DFT results

Nb2AlC MAX phase
functional: r²SCAN
formation enthalpy: -0.60 eV/atom

Ag3CrO4Cl (P4/nmm)
functional: r2SCAN + SOC
remark: The undoped crystal's own electrons and holes change the coefficient by 10 μV/K or more up to 10¹⁸ per cm³ at 900 K, and the second set's often at heavier doping and lower temperature too. Those values hang on the gap, and on giving electrons and holes the same relaxation time. r2SCAN usually makes a gap too narrow. HSE06 gives these bands a gap of 2.25 eV
undoped electrical conductivity over relaxation time at 900 K: 0.0047 ×10¹⁸ per Ω m s

Y5Pd2Ag (Fmmm, No. 69), neutral Vac(Pd) center, 32-atom host supercell, chemical potentials taken from the elemental phases
functional: r2SCAN+SOC
remark: doubtful: it includes the strain energy of another functional's geometry
defect formation enthalpy ΔHf: 2.61 eV

Bi2OS2 (P4/nmm, No. 129), H(i) center, under the most favorable growth conditions for the defect
functional: r2SCAN+rVV10 with HSE06 band edges
E_form (EF at midgap): 0.57 eV

KSr6 (R-3)
functional: r²SCAN
remark: the magnetic order is undecided
max. atomic moment: 0.04 μ_B
saturation magnetisation μ_0M_s: 0.01 T
abs(P(EF)): 20 %

B4N2PAs (R3m, No. 160)
functional: LDA
remark: doubtful: the gap is so narrow that the bands may be crossed or inverted
calculated Eg^dir: 0.959 eV

In7Ga2Sn2 (C2/m, No. 12)
functional: r²SCAN
remark: elastically unstable
density: 7.00 g/cm3

RbIBr (Cm, No. 8)
functional: HSE
calculated Eg^dir: 1.958 eV

CsSiH5 (Imma, No. 74)
functional: r²SCAN
electron effective mass along the a axis: 0.36 m₀
electron effective mass along [010]: 0.45 m₀
me* along c: 0.63 m₀

Ni2Ge3O8 (C2/m)
functional: r2SCAN+U
r2SCAN+U BTE phonon MFP at 50% thermal conductivity accumulation at 300 K: 102.5 nm
four-phonon scattering fraction for heat-carrying modes at 300 K from the Boltzmann transport equation with r2SCAN+U: 2.9 %

KBrCl2 (P63/mmc, No. 194), at the lattice parameters of RbBrCl2
functional: r²SCAN
remark: without LO-TO splitting
maximum zone-center phonon frequency (no LO-TO splitting): 289 cm^-1

Sr8Cu3In4N5 (Immm), (001) surface, ending in half a plane of Sr over In
functional: r²SCAN
WF: 2.36 eV

CsK2OsO4 (I-4m2)
functional: r²SCAN
absolute local spin moment on Os including SOC: 0.32 μ_B

Lu3MnFeSb3O14 (R-3m, No. 166)
functional: r²SCAN
remark: not the ground state
electronic DOS in a window of about ±0.4 eV centered on the Fermi energy: 0.135 states/eV per atom
spin polarization around the Fermi energy: -90.82 %
largest atomic spin magnetic moment: 4.518 μ_B

NiHf2N2 (P-3m1, No. 164)
functional: r²SCAN
average volume per atom: 14.3 Å3/atom

Na4Au2BiSb (Amm2, No. 38)
functional: r2SCAN+rVV10 shifted to the HSE06 gap
zero-frequency electronic refractive index: 3.98
high-frequency dielectric constant ε∞: 15.9
refractive index at 589 nm: 3.59
zero-frequency electronic birefringence Δn(0): 1.815
birefringence Δn at 589 nm: 1.676
optical absorption edge at 1 μm⁻¹ (direct transitions only): 0.95 eV